When La2Pd3Ge2 (C2/m) is calculated with r2SCAN meta-GGA, the average net Bader charge per La atom is 1.46 e, the average net Bader charge per Pd atom is -0.67 e and the average net Bader charge per Ge atom is -0.45 e.
When Ni5Rh2Pt2 (C2/m) is calculated with r2SCAN meta-GGA, the average net Bader charge per Ni atom is 0.24 e, the average net Bader charge per Rh atom is -0.08 e and the average net Bader charge per Pt atom is -0.52 e.
We ran r2SCAN+rVV10 on Fr2TlAuCl6 (Fm-3m) and found that its average net Bader charge per Fr atom is 0.89 e, its average net Bader charge per Tl atom is 1.12 e, its average net Bader charge per Au atom is 0.65 e and its average net Bader charge per Cl atom is -0.59 e.
We ran r2SCAN meta-GGA on TlSO3Cl (R-3m) and found that its average net Bader charge per Tl atom is 0.89 e, its average net Bader charge per S atom is 3.59 e, its average net Bader charge per Cl atom is -0.40 e and its average net Bader charge per O atom is -1.36 e.
When LiPdPt6 (Fm-3m) is calculated with r2SCAN meta-GGA, the average net Bader charge per Li atom is 0.87 e, the average net Bader charge per Pd atom is 0.18 e and the average net Bader charge per Pt atom is -0.18 e.
We ran r2SCAN meta-GGA on Ti2TaNi9 (P4/mmm) and found that its average net Bader charge per Ti atom is 1.47 e, its average net Bader charge per Ta atom is 1.35 e and its average net Bader charge per Ni atom is -0.48 e.
When C14H26Cu2N4O10 (P-1) is calculated with r2SCAN+rVV10, the average net Bader charge per N atom is -1.13 e, the average net Bader charge per H atom is 0.26 e, the average net Bader charge per Cu atom is 1.19 e, the average net Bader charge per C atom is 0.58 e and the average net Bader charge per O atom is -1.26 e.
When Cs4Y3ScSe8 (R-3m) is calculated with r2SCAN+rVV10, the average net Bader charge per Cs atom is 0.77 e, the average net Bader charge per Y atom is 1.97 e, the average net Bader charge per Sc atom is 1.84 e and the average net Bader charge per Se atom is -1.36 e.